First-principles data

Compound & Space group & Theory & L* value & CIELAB a* & CIE 1976 b* coordinate & CIE 1976 a,b chroma \\
\hline
tetragonal SrScPt₂ & P4/mmm, no. 123 & r²SCAN & 79 & -2 & 14 & 14 \\
cubic DyGa₃ & Pm3̄m, no. 221 & r²SCAN & 87 & -2 & -1 & 2 \\
CaMgSn & P-62m & r²SCAN & 82 & 2 & 0.00 & 2 \\
tetragonal SrAuZn₂Ge & I4mm, no. 107 & r²SCAN & 77 & -2 & -5 & 6 \\
tetragonal ordered HfTa₀.₅Nb₂.₅ & I4/mmm, no. 139 & r²SCAN & 76 & 12 & 3 & 12 \\
cubic TiNbWIr & F4̄3m, no. 216 & r²SCAN & 84 & 4 & 2 & 4 \\
tetragonal SrPd₂AuGe & P4/nmm, no. 129 & r²SCAN & 79 & 2 & 5 & 5 \\
tetragonal Ca₃LaMg₄ & P4/mmm, no. 123 & r²SCAN & 81 & 3 & 1 & 3 \\